DFT results

* Hg2TeSe in P-4m2: r2SCAN+rVV10 energy above hull 24 meV/atom, cohesive energy 1.86 eV/atom, states at Fermi level 0.007 per eV per atom, unenhanced Sommerfeld coefficient 0.068 mJ/(mol K²), density 7.93 g/cm³, formation energy with spin-orbit coupling -0.199 eV/atom
* Mo2Co3Cu in P-6m2: PBEsol+DMFT electronic heat capacity coefficient γ 24.468 mJ/(mol K²)
* HfGaAl2 in I4/mmm: r2SCAN meta-GGA energy above hull 0.0 meV/atom, cohesive energy 4.55 eV/atom, states at Fermi level 0.27 per eV per atom, unenhanced Sommerfeld coefficient 2.52 mJ/(mol K²), density 7.38 g/cm³, formation energy with spin-orbit coupling -0.451 eV/atom
* δ′-Ti2N, -1.2% strain applied along the [001] axis: PBEsol+DMFT electronic heat capacity coefficient γ 4.134 mJ/(mol K²)
* cubic Zn2Ti3O8: r2SCAN meta-GGA vibrational entropy (50 K) 10 J/(mol K), vibrational entropy (100 K) 49 J/(mol K), vibrational entropy (200 K) 143 J/(mol K), vibrational entropy (298 K) 229 J/(mol K), vibrational entropy (600 K) 421 J/(mol K), vibrational entropy (1000 K) 578 J/(mol K)
* HfIrPtZn in I-4m2: r2SCAN meta-GGA energy above hull 0.0 meV/atom, cohesive energy 6.06 eV/atom, states at Fermi level 0.26 per eV per atom, unenhanced Sommerfeld coefficient 2.48 mJ/(mol K²), density 16.73 g/cm³, formation energy with spin-orbit coupling -0.887 eV/atom
* ZrRuAl in Pnma: r2SCAN meta-GGA energy above hull 79 meV/atom, cohesive energy 5.86 eV/atom, states at Fermi level 0.56 per eV per atom, unenhanced Sommerfeld coefficient 3.96 mJ/(mol K²), density 7.12 g/cm³
* BaSr2Al9 in R-3m: r2SCAN meta-GGA energy above hull 52 meV/atom, cohesive energy 3.39 eV/atom, states at Fermi level 0.46 per eV per atom, unenhanced Sommerfeld coefficient 13.0 mJ/(mol K²), density 3.41 g/cm³